Simulation summary

Formula  Space group  Functional  Result
Ag3CdSc8  C2/m  MACE-MPA-0 (machine-learned potential)  cell volume 543.3 Å³; number of atoms in the cell 24
Sc2CuAl3  R-3m  DFT (r2SCAN)  cell volume V (hexagonal axes) 306.7 Å³; number of formula units Z 3; volume per atom 17.04 Å³